When Nb2WB6 [R-3m] is calculated with PBEsol, the unit cell volume (hexagonal axes, Z = 3) is 241.7 Å³. When CsKPoO3 [P-3m1] is calculated with r2SCAN, the unit cell volume (12 atoms) is 279.5 Å³. We ran r2SCAN on Ba4AgInO [Cmcm] and found that its unit cell volume is 1043 Å³ and its number of atoms in the cell is 28. We ran r²SCAN+rVV10 on SrAgBi2 [I4/mmm] and found that its unit cell volume is 462.7 Å³, its number of atoms in the cell is 16 and its volume per atom is 28.92 Å³. When Li2BC [P-6m2] is calculated with r²SCAN+rVV10, the unit cell volume (Z = 2) is 79.76 Å³ and the volume per atom is 9.970 Å³. We ran PBE on TiSiC2 [P63mc] and found that its unit cell volume is 94.67 Å³, its number of atoms in the cell is 8 and its volume per atom is 11.83 Å³. When Hg4SSeTe2 [P3m1] is calculated with MACE-MPA-0 (machine-learned potential), the unit cell volume is 264.3 Å³, the number of formula units Z is 1 and the volume per atom is 33.04 Å³. We ran HISS on Ti4Ru intermetallic [R-3m] and found that its unit cell volume (hexagonal axes) is 236.8 Å³ and its number of atoms in the cell is 15. We ran r²SCAN+rVV10 on AgCu2Al intermetallic [Pmm2] and found that its unit cell volume is 53.96 Å³ and its number of atoms in the cell is 4. When Mg2Zn2Ti3O10 (magnesium zinc titanium oxide) [C2/c] is calculated with HSE06, the unit cell volume is 1491 Å³ and the number of formula units Z is 8. We ran PBEsol on Ba2SrI6 [P-62m] and found that its unit cell volume is 346.2 Å³, its number of atoms in the cell is 9 and its volume per atom is 38.47 Å³. When AgInS2 [P3m1] is calculated with PBEsol, the unit cell volume is 96.45 Å³ and the number of atoms in the cell is 4. We ran r2SCAN on Mg2Sc2Zn intermetallic [I4/mmm] and found that its unit cell volume (Z = 2) is 212.4 Å³. When MgZn3O4 (magnesium zinc oxide) [Cmmm] is calculated with PBEsol, the unit cell volume (16 atoms) is 154.5 Å³. We ran AM05 on AgZnGe (silver zinc germanide) [F-43m] and found that its unit cell volume (12 atoms) is 221.9 Å³. We ran r2SCAN on Cu2Bi2HfO4SeS [Cmcm] and found that its unit cell volume (44 atoms) is 654.4 Å³. When D019 MgCd3 is calculated with r2SCAN, the unit cell volume (8 atoms) is 168.2 Å³ and the volume per atom is 21.02 Å³. We ran PET-OMat-S (machine-learned potential) on Ca4N2Se [Cmcm] and found that its unit cell volume is 562.1 Å³ and its number of formula units Z is 4. We ran TPSS on Ni2SnSb (nickel tin antimonide) [P-6m2] and found that its unit cell volume is 67.76 Å³ and its number of formula units Z is 1. When Nb (niobium) is calculated with PBE, the unit cell volume is 36.18 Å³, the number of atoms in the cell is 2 and the volume per atom is 18.09 Å³. When BaHgS2 (barium mercury sulfide) [Pmc21] is calculated with RPBE, the unit cell volume is 489.1 Å³, the number of atoms in the cell is 16 and the volume per atom is 30.57 Å³. When hexagonal InGaO3 is calculated with r2SCAN, the unit cell volume is 115.0 Å³ and the number of formula units Z is 2. When In2AlSbAs2 [P3m1] is calculated with PET-OMAD-S (machine-learned potential), the unit cell volume is 170.4 Å³ and the number of formula units Z is 1. We ran r2SCAN on MoBe8Sn4Si3P16 [I-4] and found that its unit cell volume (Z = 2) is 1182 Å³ and its volume per atom is 18.47 Å³. When Ti2InAs2O [I4/mcm] is calculated with r2SCAN, the unit cell volume is 473.5 Å³ and the number of atoms in the cell is 24. We ran r2SCAN on Sr2Si3 (strontium silicide) [Cmcm] and found that its unit cell volume (20 atoms) is 492.0 Å³. We ran PBEsol on antiperovskite Sr3SnO [Pm-3m] and found that its unit cell volume (5 atoms) is 132.6 Å³. When CrNbN2 [P4/mmm] is calculated with PBEsol, the unit cell volume is 38.66 Å³ and the number of formula units Z is 1. We ran r2SCAN on AuSnSb (gold tin antimonide) [P-43m] and found that its unit cell volume is 311.5 Å³ and its number of formula units Z is 4. We ran rev-vdW-DF2 on Ge2O3 [R-3] and found that its unit cell volume (hexagonal axes, Z = 6) is 410.3 Å³ and its volume per atom is 13.68 Å³. When Sr2P [I41/amd] is calculated with r2SCAN, the unit cell volume (Z = 4) is 493.1 Å³ and the volume per atom is 41.09 Å³. We ran r²SCAN+rVV10 on Pt4O4SeS3 [P3m1] and found that its unit cell volume is 172.9 Å³ and its number of formula units Z is 1.